[DFT-PBEsol] Al1 Ga2 P3 [No. 156]: lowest optical phonon frequency at Γ (imaginary shown as negative) = 70.51 1/cm, average linear thermal expansion coefficient at 300 K = 4.042 ×10⁻⁶ K⁻¹, linear thermal expansivity normal to the c-axis at 300 K = 4.008 ×10⁻⁶ K⁻¹, linear thermal expansion coefficient parallel to the c axis at 300 K = 4.109 ×10⁻⁶ K⁻¹, mode-averaged Grüneisen parameter at T = 300 K = 0.589, C_p(300 K) = 128.82 J/(mol K)
[PET-OMAD-S (machine-learned potential)] K1 Lu1 S2 [No. 166]: lowest optical phonon frequency at Γ (imaginary shown as negative) = 92.53 1/cm, average linear thermal expansion coefficient at 300 K = 7.075 ×10⁻⁶ K⁻¹, linear thermal expansivity normal to the c-axis at 300 K = 10.67 ×10⁻⁶ K⁻¹, linear thermal expansion coefficient parallel to the c axis at 300 K = -0.114 ×10⁻⁶ K⁻¹, mode-averaged Grüneisen parameter at T = 300 K = 0.555, C_p(300 K) = 95.60 J/(mol K)
[PET-OMAD-S (machine-learned potential)] breithauptite (NiSb) [P63/mmc]: lowest optical phonon frequency at Γ (imaginary shown as negative) = 141.3 1/cm, average linear thermal expansion coefficient at 300 K = 16.06 ×10⁻⁶ K⁻¹, linear thermal expansivity normal to the c-axis at 300 K = 14.70 ×10⁻⁶ K⁻¹, linear thermal expansion coefficient parallel to the c axis at 300 K = 18.78 ×10⁻⁶ K⁻¹, mode-averaged Grüneisen parameter at T = 300 K = 2.341, C_p(300 K) = 49.14 J/(mol K) [observed: heat capacity = 49.7 J/(mol K) (B8, 298 K)]
[DFT-PBEsol] CaSe [P63/mmc]: lowest optical phonon frequency at Γ (imaginary shown as negative) = 82.72 1/cm, average linear thermal expansion coefficient at 300 K = 10.97 ×10⁻⁶ K⁻¹, linear thermal expansivity normal to the c-axis at 300 K = 9.756 ×10⁻⁶ K⁻¹, linear thermal expansion coefficient parallel to the c axis at 300 K = 13.40 ×10⁻⁶ K⁻¹, mode-averaged Grüneisen parameter at T = 300 K = 1.035, C_p(300 K) = 48.00 J/(mol K) [observed: CaSe (Fm-3m): heat capacity = 11.5 cal/(mol K) (298.15 K)]